## Co₅Si₆ (space group Immm)
HSE06 results
unit cell volume: 240.2 Å³
number of formula units Z: 2

## O₁₀Si₂Zn₅ (space group P4₂/ncm)
r2SCAN results
volume of the unit cell: 833.0 Å³
number of formula units Z: 4

## ordered PtSe₀.₅S₁.₅ (space group P6₃mc)
r2SCAN+rVV10 results
unit cell volume (24 atoms): 480.7 Å³
volume per atom: 20.03 Å³

## GeRh₂Sc₂ (space group I4/mmm)
r2SCAN results
unit cell volume: 190.6 Å³
number of atoms in the cell: 10
volume per atom: 19.06 Å³

## BiBr3 (space group P63/m)
BLYP results
remark: doubtful: it relaxed to a cell whose proportions differ from the given one's by over 8%
conventional cell volume (8 atoms): 407.0 Å³

## Ba3ZnAl2Si3 (space group P-62m)
r2SCAN+rVV10 results
unit cell volume (9 atoms): 245.2 Å³
volume per atom: 27.25 Å³

## SSeW (space group P-3m1)
r2SCAN+rVV10 results
cell volume V: 233.4 Å³
number of formula units Z: 4

## C₅N₈Si (space group I-4)
PBEsol results
volume of the unit cell: 178.2 Å³
number of formula units Z: 2

## α-GeS
HSEsol results
unit cell volume: 160.4 Å³
number of atoms in the cell: 8

## Al₄As₂NP (space group P-42m)
PBEsol results
volume of the conventional unit cell (8 atoms): 147.1 Å³
volume per atom: 18.39 Å³

## Ti3NiSi4 (space group Pm)
LDA results
unit cell volume (8 atoms): 107.6 Å³

## BiCsS₂ (space group P6₃/mmc)
r2SCAN+rVV10 results
volume of the unit cell: 240.3 Å³
number of atoms in the cell: 8

## CCo₂Ir₇ (space group P-3m1)
r2SCAN results
volume of the unit cell: 125.9 Å³
number of atoms in the cell: 10

## Al₆P₅Sb (space group C2)
PBEsol results
unit cell volume: 520.7 Å³
number of formula units Z: 2

## AsPd₅Tl (space group P4/mmm)
PBEsol results
unit cell volume (7 atoms): 112.9 Å³

## PtSi (space group P2₁3)
MACE-MPA-0 (machine-learned potential) results
unit cell volume (Z = 4): 118.7 Å³

## BaMg2In2N4 (space group P42/n)
r2SCAN results
unit-cell volume (Z = 4): 554.4 Å³

## STa (space group P-6m2)
r2SCAN results
unit-cell volume: 30.68 Å³
number of formula units Z: 1

## Er₅P₁₂Ru₁₉ (space group P-62m)
r2SCAN results
unit-cell volume: 527.0 Å³
number of atoms in the cell: 36

## B1 CTi
revTPSS results
cell volume V: 80.48 Å³
number of atoms in the cell: 8

## GeO₂ (space group I-42d)
PET-OMAD-S+D3(BJ) (machine-learned potential) results
unit cell volume: 185.6 Å³
number of formula units Z: 4
volume per atom: 15.47 Å³

## RuNO2F6 (space group Cmmm)
r2SCAN+D3(BJ) results
remark: doubtful
unit cell volume (Z = 2): 257.1 Å³

## AlMo₆Pt (space group Pm-3)
EAM (force field) results
conventional cell volume: 129.8 Å³
number of formula units Z: 1
volume per atom: 16.23 Å³

## BeCu₂GeS₄ (space group I-4)
r2SCAN results
unit cell volume (16 atoms): 274.1 Å³